crystal & space group & theory & result \\
\hline
Pd5GeSb & P4/mmm & DFT (r2SCAN) & unit cell volume 113.6 Å³; number of atoms in the cell 7 \\
NbTi2Se6 & R-3 & rVV10 & cell volume (hexagonal axes, Z = 3) 609.3 Å³; volume per atom 22.57 Å³ \\
DyBi2O4I & P4/mmm & DFT (r2SCAN) & cell volume V (8 atoms) 148.0 Å³ \\
Ga2Ti2O7 & P21/c & DFT (PBEsol) & unit cell volume (22 atoms) 274.1 Å³ \\
Sc3RhGa3Si2 & P-62m & DFT (r2SCAN) & unit cell volume (Z = 1) 150.8 Å³ \\
K2TiWN4 & I-4 & r²SCAN+SOC & cell volume V 277.7 Å³; number of formula units Z 2; volume per atom 17.35 Å³ \\
Ag2Se & Cmcm & B1WC & unit cell volume (Z = 4) 258.4 Å³ \\
wurtzite lithium iodide & - & PET-OMAD-S (machine-learned potential) & cell volume V (4 atoms) 127.1 Å³ \\
K3Ta2BiO9 & P-3m1 & MACE-MPA-0 (machine-learned potential) & cell volume V 207.7 Å³; number of atoms in the cell 15; volume per atom 13.85 Å³ \\
moganite (silica) & - & MACE-MPA-0 (machine-learned potential) & volume of the conventional unit cell 495.2 Å³; number of atoms in the cell 36 \\
indium oxychloride (InOCl) & Pmmn & r²SCAN+D3(BJ) & unit cell volume 116.6 Å³; number of formula units Z 2; volume per atom 19.43 Å³ \\
Y2GeMoO8 & I-4 & DFT (r2SCAN) & cell volume (Z = 2) 286.3 Å³; volume per atom 11.93 Å³ \\
ScTi4P5 & P63/mmc & r²SCAN+rVV10 & volume of the unit cell (20 atoms) 321.8 Å³ \\
WGe2 & Cmcm & DFT (PBEsol) & unit-cell volume (12 atoms) 182.6 Å³ \\
CuMn2O3 & I4/mmm & DFT (PBE) & conventional cell volume 124.2 Å³; number of formula units Z 2 \\
CaAgBi2 & I4/mmm & DFT (r2SCAN) & unit cell volume 438.9 Å³; number of atoms in the cell 16; volume per atom 27.43 Å³ \\
ordered Mg0.5Zn0.5S & R3m & DFT (PBE) & unit cell volume (hexagonal axes, 12 atoms) 258.8 Å³ \\
barium hexafluorosilicate (BaSiF6) & Fm-3m & DFT (r2SCAN) & unit cell volume 638.8 Å³; number of atoms in the cell 32 \\
LaNiO2 & P4/mmm & BLYP & volume of the unit cell 55.56 Å³; number of formula units Z 1 \\
AgCd2AlO4 & I-42m & DFT (r2SCAN) & volume of the conventional unit cell 229.1 Å³; number of formula units Z 2 \\
Na3Li(SO4)2·6H2O & R3c & SCAN & unit cell volume (hexagonal axes) 1789 Å³; number of atoms in the cell 192 \\
K2NaFeO3 & Cmme & r²SCAN+U & unit cell volume 455.0 Å³; number of formula units Z 4 \\
Ba3Mg4Zn2Sb6 & P31m & hybrid DFT (HSE06) & conventional cell volume (15 atoms) 469.7 Å³; volume per atom 31.31 Å³ \\
Sr2CdO3 & P-3m1 & DFT-LDA & unit-cell volume (Z = 1) 88.41 Å³; volume per atom 14.73 Å³ \\
Ta2V2CN3 & P3m1 & SCAN & conventional cell volume 78.54 Å³; number of formula units Z 1 \\
Sr2ZnN2 & I4/mmm & PET-OMat-S (machine-learned potential) & unit cell volume (10 atoms) 194.6 Å³; volume per atom 19.46 Å³ \\
Ti4CuAl5 & P4/mmm & MACE-MPA-0 (machine-learned potential) & cell volume V 155.2 Å³; number of atoms in the cell 10 \\
Sr2MgAu2Zn & Ibam & DFT (r2SCAN) & unit cell volume 613.2 Å³; number of formula units Z 4 \\
zinc blende cobalt mononitride & - & PET-OMat-S (machine-learned potential) & unit cell volume 76.72 Å³; number of formula units Z 4 \\
Sn2Bi2TeS4 & Cm & SevenNet-l3i5 (machine-learned potential) & cell volume 533.1 Å³; number of atoms in the cell 18 \\
GaNbTe3 & C2 & r²SCAN+rVV10 & unit cell volume 3522 Å³; number of atoms in the cell 120 \\
AgZn5 & P4/mmm & DFT (PBEsol) & unit cell volume 86.79 Å³; number of formula units Z 1 \\